Calculated properties

I2 Pb1 (space group Pnma, orthorhombic) was studied in DD-RSH-CAM, where its calculated smallest direct gap equals 3.466 eV. Measurements on I2 Pb1 (P-3m1) find a band gap of 2.5 eV. Within DFT-r2SCAN, Fe1 Se5 Zn4 (space group R3m, rhombohedral) is found to have an electron mass (in the ab plane) of 9.3 m_e. Within HISS, As2 Ca1 Cs2 Mg1 (space group P4̄m2, tetragonal) is found to have an elastic constant C33 of 28.75 GPa, an elastic constant C44 of 9.90 GPa, a Poisson's ratio (Hill average) of 0.238, a longitudinal speed of sound in a polycrystal of 3.244 km/s, a transverse speed of sound in a polycrystal of 1.903 km/s and an elastic Debye temperature of 194.1 K. Within r2SCAN+rVV10, As4 Cr1 Cs6 (space group P6₃mc, hexagonal) is found to have an energy above hull of 36 meV/atom, a cohesive energy of 2.38 eV/atom and a density of 4.35 g/cm³. a-(ZrO₂)₀.₇₅(La₂O₃)₀.₂₅ was studied in r2SCAN+rVV10 (remark: a learned potential made the glass), where its harmonic heat capacity (100 K) equals 0.176 J/(g K), its harmonic heat capacity (150 K) equals 0.262 J/(g K), its harmonic heat capacity (200 K) equals 0.325 J/(g K), its harmonic heat capacity (250 K) equals 0.369 J/(g K), its harmonic heat capacity (300 K) equals 0.400 J/(g K) and its harmonic heat capacity (400 K) equals 0.438 J/(g K). Mg1 Ni1 Rh2 (space group I4̄m2, tetragonal) was studied in DFT-r2SCAN, where its electrons per atom (filled shells, Ni 3d) equals 8.9, its band centre from the Fermi level (filled shells, Ni 3d) equals -1.77 eV, its electrons per atom (filled shells, Rh 4d) equals 8.5 and its band centre from the Fermi level (filled shells, Rh 4d) equals -2.79 eV. Hg3 Mg1 Te5 Zn1 (space group R3m, rhombohedral) (pressurized to 4.5 GPa) was studied in DFT-r2SCAN (remark: without LO-TO splitting), where its top optical phonon equals 301 cm⁻¹. Within DFT (LDA), a neutral zinc vacancy defect in a sheet of Bi1 Mg1 Zn1 (vs. pure elements, 24 atoms/cell) (remark: doubtful: it includes the strain energy of another functional's geometry) is found to have a defect formation energy of -0.13 eV. Within Stillinger-Weber (force field), Cd1 S3 Zn2 (space group P3m1, trigonal) is found to have a volume of 21.4 Å³ per atom. Within DFT-HSE06, Al4 In1 S7 (space group Pmn2₁, orthorhombic) is found to have a calculated least direct gap of 1.44 eV. Within DFT-r2SCAN, In5 Sc4 Zn2 (space group P2/m, monoclinic) is found to have a magnetisation of 0.024 T and a spin polarisation at Fermi level of 5 %. Titanium on the yttrium site in α-Y₂TiO₅ (Wyckoff position 4c at (0.14, 0.25, 0.56), growth conditions giving the defect its lowest formation energy) was studied in r2SCAN with HSE06 band edges, where its formation energy with Fermi level at valence band top (charge +2) equals -2.87 eV, its formation energy with Fermi level at valence band top (charge +1) equals -2.28 eV, its formation energy with Fermi level at valence band top (charge 0) equals 1.47 eV and its formation energy with Fermi level at valence band top (charge -1) equals 6.59 eV.